First-principles data

With hybrid DFT (HSE06), we obtain for In₅As₃Se₃ [Pmm2, orthorhombic] a volume of the conventional unit cell (Z = 1) of 328.4 Å³. With DFT (r2SCAN), we obtain for Zr₂MoGe₆ [C222, orthorhombic] a unit cell volume of 305.8 Å³ and a number of formula units Z of 2. With r2SCAN+rVV10, we obtain for AcTeSe [P4bm, tetragonal] a cell volume of 742.6 Å³ and a number of formula units Z of 8. With r2SCAN+U, we obtain for SnVO₂ [C2/m, monoclinic] a unit cell volume (8 atoms) of 109.0 Å³ and a volume per atom of 13.63 Å³. With BEEF-vdW, we obtain for W₅MoN₆ [P6̄2m, hexagonal] a unit cell volume (Z = 1) of 124.7 Å³. Calculations on VMoCl₆ [R3̄, rhombohedral] with r2SCAN+U+rVV10 yield a cell volume V (hexagonal axes, Z = 3) of 521.3 Å³ and a volume per atom of 21.72 Å³. With r2SCAN+U, we obtain for Ca₃NiMnO₆ [R3̄c, rhombohedral] a volume of the unit cell (hexagonal axes, 66 atoms) of 757.0 Å³. Calculations on Hf₂Zr₈CuAu [I4/mmm, tetragonal] with hybrid DFT (HSE06) yield a conventional cell volume (Z = 2) of 523.2 Å³. Calculations on W₂Mo₄RuIr [Pmmm, orthorhombic] with PET-OMat-S (machine-learned potential) yield a unit-cell volume of 124.4 Å³, a number of formula units Z of 1 and a volume per atom of 15.55 Å³. Calculations on CsNaSe [P6̄m2, hexagonal] with PET-OMAD-S (machine-learned potential) yield a volume of the unit cell of 104.3 Å³, a number of atoms in the cell of 3 and a volume per atom of 34.77 Å³. With DFT (r2SCAN), we obtain for CaRuCuSi₂ [I4̄m2, tetragonal] a conventional cell volume of 163.0 Å³ and a number of atoms in the cell of 10. With DFT (r2SCAN), we obtain for ScTi₁₀As₁₂ [P3m1, trigonal] a volume of the conventional unit cell of 414.7 Å³ and a number of formula units Z of 1. With hybrid DFT (HSE06), we obtain for Ag₁₂In₃Au [Fmm2, orthorhombic] a volume of the conventional unit cell (64 atoms) of 1177 Å³. With HSE12, we obtain for CsRbK2Cd4As4 [C2/m] a conventional cell volume of 770.1 Å³, a number of formula units Z of 2 and a volume per atom of 32.09 Å³. With PET-OMat-S+D3(BJ) (machine-learned potential), we obtain for GeO₂ (germania) [I4₁/amd, tetragonal] a unit cell volume (Z = 4) of 127.8 Å³. Calculations on TiIrSi2 [Pmc21] with hybrid DFT (HSE06) yield a cell volume V (8 atoms) of 111.7 Å³ and a volume per atom of 13.97 Å³. With DFT (r2SCAN), we obtain for double perovskite Ba₂MgTeO₆ a unit-cell volume of 538.8 Å³ and a number of formula units Z of 4. Calculations on Li₂CN₂ (lithium carbodiimide) [I4/mmm, tetragonal] with optB86b-vdW yield a unit-cell volume of 117.1 Å³ and a number of formula units Z of 2. Calculations on U₂N₂Te [I4/mmm, tetragonal] with DFT-PBE yield a unit cell volume (Z = 2) of 190.9 Å³. Calculations on honeycomb ruthenium(III) bromide with r2SCAN+rVV10 yield a unit cell volume (hexagonal axes, 24 atoms) of 630.2 Å³ and a volume per atom of 26.26 Å³. Calculations on Sr₂Ca₃Zn₂ [C2/m, monoclinic] with DFT (LDA) yield a volume of the conventional unit cell (Z = 2) of 447.4 Å³. Calculations on ordered ZnSe₀.₅Te₀.₅ [P3m1, trigonal] with SevenNet-l3i5 (machine-learned potential) yield a cell volume of 106.8 Å³ and a number of atoms in the cell of 4. With DFT (r2SCAN), we obtain for BeMnF₆ [P2₁/c, monoclinic] a volume of the conventional unit cell of 399.0 Å³ and a number of atoms in the cell of 32. Calculations on Cu₄SnPbS₆ [Cm, monoclinic] with hybrid DFT (HSE06) yield a unit cell volume (24 atoms) of 498.5 Å³. Calculations on Ti3Mo2 [I4/mmm] with DFT-PBEsol yield a conventional cell volume (Z = 2) of 156.9 Å³. Calculations on Sc₃Pt₄Si₄ [Immm, orthorhombic] with DFT (r2SCAN) yield a unit cell volume (Z = 2) of 355.3 Å³. With DFT-PBE, we obtain for VMoC₂ [P4/mmm, tetragonal] a unit-cell volume of 39.08 Å³ and a number of atoms in the cell of 4. With DFT-PBEsol, we obtain for AgTaWMo [Pm, monoclinic] a cell volume (Z = 1) of 65.28 Å³. Calculations on ordered Mg₀.₅Cd₀.₅S [P4̄m2, tetragonal] with vdW-DF-cx yield a unit cell volume of 190.6 Å³, a number of atoms in the cell of 8 and a volume per atom of 23.82 Å³. Calculations on TaWN [P3m1, trigonal] with DFT (r2SCAN) yield a unit-cell volume of 38.30 Å³ and a number of atoms in the cell of 3. With PET-OMAD-S (machine-learned potential), we obtain for Cd₅SSe₂Te₂ [R3m, rhombohedral] a volume of the conventional unit cell (hexagonal axes) of 707.1 Å³ and a number of formula units Z of 3. With DFT (r2SCAN), we obtain for Y₂MnRh₄B₄ [Fmmm, orthorhombic] a unit-cell volume (Z = 4) of 582.1 Å³.